Calculated properties

compound	symmetry	functional	remark	result
iron dibromide	C2/m, no. 12	r2SCAN+U+rVV10	-	net moment per formula unit 0.00 μB
rhombohedral ferric fluoride	-	r2SCANh	-	net magnetic moment 0.00 μB/formula unit
Ca2RuH6	Fm-3m, no. 225	r2SCAN+rVV10	-	magnetic moment 0.00 μB per formula unit
ZnCoTe2	P-4m2, no. 115	TASK	-	magnetic moment per formula unit 0.00 μB
Hf3Si4SbTe	Cmcm	r2SCAN	-	magnetic moment 0.00 μB/formula unit
GdZr2Pd2	I4/mmm, no. 139	PBEsol	another spin order may be lower	total spin moment per formula unit 7.33 μB
NiAs2O4	P42/mbc	r2SCAN	other calculations of this phase find no net moment	total magnetic moment 2.00 μB per formula unit
Cs3TaTe4	Pnma	r2SCAN+rVV10	-	total magnetic moment 0.00 μB per formula unit
ScMoSi	P-62m, no. 189	PBEsol	-	magnetic moment 0.00 μB/formula unit
Ir3Co	I4/mmm	r2SCAN	-	total magnetic moment 2.45 μB per formula unit
Y3Ni2PdTl3	Cmcm, no. 63	r2SCAN	-	total spin moment per formula unit 0.00 μB
Ca2GaIrO6	P21/c	r2SCAN	-	magnetic moment 0.00 μB per formula unit